{"formula": "cubic PtSiS", "sg": "P213, no. 198", "xc": "MACE-MPA-0 (machine-learned potential)", "cell volume [Å³]": 200.2, "number of atoms in the cell": 12}